Q: What does HSE06 hybrid DFT give for KMnMoO₄F (space group C2/c, monoclinic)?
A: The unit-cell volume (32 atoms) is 510.7 Å³.

Task: estimate the r2SCAN meta-GGA result for KNa₂Au₃As₂ (space group R3̄m, rhombohedral).
Answer: cell volume V (hexagonal axes, Z = 3) 577.3 Å³

Task: estimate the PET-OMat-S (machine-learned potential) result for Ni₂SnPb₇ (space group C2, monoclinic).
Answer: volume of the unit cell (Z = 2) 560.9 Å³

Task: estimate the r2SCAN meta-GGA result for CdGa₂HfO₆ (space group P3̄m1, trigonal).
Answer: volume of the conventional unit cell 117.5 Å³ and number of formula units Z 1

Task: estimate the DFT-LDA result for MgY₂HfO₆ (space group R3̄, rhombohedral).
Answer: cell volume V (hexagonal axes) 360.5 Å³ and number of formula units Z 3

Q: What does DFT (PBEsol) give for Sc3SnC (space group Pm-3m)?
A: The unit cell volume is 90.18 Å³ and the number of atoms in the cell is 5.

Task: estimate the r2SCAN meta-GGA result for NaCu₂Mo₂Cl₉ (space group P6̄, hexagonal).
Answer: unit cell volume (14 atoms) 330.0 Å³ and volume per atom 23.57 Å³

Task: estimate the SCAN result for PbNbAsO6 (space group P312).
Answer: cell volume (9 atoms) 122.8 Å³